Simulation summary

r2SCAN meta-GGA run on Mn4Fe3Ga2 (P-1) finished: 3d-projected electron count per Mn site in the occupied bands = 5.7, centroid of the occupied Mn 3d PDOS (E_F = 0) = -2.75 eV, 3d-projected electron count per Fe site in the occupied bands = 6.7, centroid of the occupied Fe 3d PDOS (E_F = 0) = -2.65 eV, 4s-projected electron count per Ga site in the occupied bands = 1.3, centroid of the occupied Ga 4s PDOS (E_F = 0) = -7.37 eV
r2SCAN meta-GGA run on Sr2YPt4In3 (P-4m2) finished: 5p-projected electron count per In site in the occupied bands = 2.3, centroid of the occupied In 5p PDOS (E_F = 0) = -2.84 eV